Simulation summary

orthorhombic ScPtP (space group Pnma); r²SCAN + SOC (remark: The undoped crystal's own electrons and holes change the coefficient by 10 μV/K or more up to 10²⁰ per cm³ at 300 K, up to 10²¹ at 600 K and up to 10²¹ at 900 K, and the second set's often at heavier doping and lower temperature too. Those values, of which some even have their sign reversed, hang on the overlap, and on giving electrons and holes the same relaxation time. r2SCAN can close a real gap. HSE06 gives these bands no gap); undoped electrical conductivity over relaxation time at 300 K: 20 ×10¹⁸ per Ω m s; undoped electrical conductivity over relaxation time at 600 K: 23 ×10¹⁸ per Ω m s; undoped electrical conductivity over relaxation time at 900 K: 27 ×10¹⁸ per Ω m s
triclinic C10H15ClCuN2O2S (space group P-1); r²SCAN+rVV10; size of the S NMR quadrupolar coupling C_Q: 32.4 MHz; highest zero-field quadrupole resonance frequency of the S nuclei: 17.8 MHz; EFG tensor eigenvalue V_zz for Cl: 11.8 ×10²¹ V/m²; electric field gradient asymmetry η at the chlorine nucleus: 0.08; size of the Cl NMR quadrupolar coupling C_Q: 23.2 MHz; highest zero-field quadrupole resonance frequency of the Cl nuclei: 11.6 MHz
tetragonal Mn2RhS4 (space group P4_122); r²SCAN; energy above hull (E_hull): 30 meV atom⁻¹; E_coh: 4.24 eV/atom; theoretical density: 4.43 g/cm³
cubic K2ScGaF6 (space group Fm-3m); r²SCAN; energy above hull (E_hull): 166 meV atom⁻¹; E_coh: 4.58 eV/atom; theoretical density: 2.92 g/cm³
rhombohedral Zn2FeCr3O8 (space group R-3m); HSE; highest Fe on-site moment magnitude within atom-centered spheres: 4.04 μ_B; highest Cr on-site moment magnitude within atom-centered spheres: 2.46 μ_B
tetragonal Mn2NiPtN (space group P4/mmm); r²SCAN; largest local spin moment inside an integration sphere: 3.23 μ_B; E(best non-AM order) − E(best AM order): -100 meV per magnetic atom
cubic Ga3AlP4 (space group P-43m), mobile electrons; HSE06 + SOC; Seebeck coefficient S at T = 600 K and doping concentration 1e+18 cm⁻³: -606 uV/K; Seebeck coefficient S at T = 600 K and doping concentration 1e+19 cm⁻³: -408 uV/K; Seebeck coefficient S at T = 600 K and doping concentration 1e+20 cm⁻³: -218 uV/K; Seebeck coefficient S at T = 600 K and doping concentration 1e+21 cm⁻³: -86 uV/K
thortveitite (Sc2Si2O7) (space group C2/m); r²SCAN; bulk modulus K: 173 GPa